Calculations on rutile-type PdF2 with r2SCAN meta-GGA yield an antiferromagnetic-to-paramagnetic transition temperature of 301 K, a magnetic transition temperature from mean-field theory (MFT) of 419 K, a θCW of -589 K, a width of the magnon spectrum of 125 meV, a maximum magnon velocity v_max of 46 km s⁻¹ and a minimum spin-wave velocity of 22 km s⁻¹. In experiments on it, the Néel temperature is 217 K (rutile).
Calculations on Fe2TcCl8 [C2/m, No. 12] with r²SCAN+U+rVV10 yield an antiferromagnetic-to-paramagnetic transition temperature of 69 K, a magnetic transition temperature from mean-field theory (MFT) of 185 K, a θCW of -12 K, a width of the magnon spectrum of 49 meV, a maximum magnon velocity v_max of 7.2 km s⁻¹ and a minimum spin-wave velocity of 2.0 km s⁻¹.
With r²SCAN+U, we obtain for La2ZnMnO6 [R-3] an antiferromagnetic-to-paramagnetic transition temperature of 5.0 K, a magnetic transition temperature from mean-field theory (MFT) of 7.0 K, a θCW of -14 K, a width of the magnon spectrum of 1.8 meV, a maximum magnon velocity v_max of 1.2 km s⁻¹ and a minimum spin-wave velocity of 0.54 km s⁻¹.
Calculations on CaAg(SO4)2 [P-1, No. 2] with r2SCAN meta-GGA yield an antiferromagnetic-to-paramagnetic transition temperature of 14 K, a magnetic transition temperature from mean-field theory (MFT) of 97 K, a θCW of -97 K, a width of the magnon spectrum of 50 meV and a maximum magnon velocity v_max of 39 km s⁻¹.
With r²SCAN+U, we obtain for KFe2Al3Si2O10(OH)2 [P1, No. 1] an antiferromagnetic-to-paramagnetic transition temperature of 15 K, a magnetic transition temperature from mean-field theory (MFT) of 37 K, a θCW of 12 K, a width of the magnon spectrum of 7.7 meV and a maximum magnon velocity v_max of 1.4 km s⁻¹.
Calculations on GaGeMoO6 [P4_2nm, No. 102] with r²SCAN+U yield an antiferromagnetic-to-paramagnetic transition temperature of 41 K, a magnetic transition temperature from mean-field theory (MFT) of 53 K, a θCW of -54 K, a width of the magnon spectrum of 28 meV, a maximum magnon velocity v_max of 19 km s⁻¹ and a minimum spin-wave velocity of 9.5 km s⁻¹.
With r2SCAN meta-GGA, we obtain for Rb2Na4Co2O5 [P42/mnm] an antiferromagnetic-to-paramagnetic transition temperature of 16 K, a magnetic transition temperature from mean-field theory (MFT) of 351 K, a θCW of -357 K and a width of the magnon spectrum of 25 meV.
With r2SCAN meta-GGA, we obtain for PdGaCrO6 [P4_2nm, No. 102] an antiferromagnetic-to-paramagnetic transition temperature of 21 K, a magnetic transition temperature from mean-field theory (MFT) of 29 K, a θCW of -0.38 K, a width of the magnon spectrum of 26 meV, a maximum magnon velocity v_max of 4.4 km s⁻¹ and a minimum spin-wave velocity of 3.4 km s⁻¹.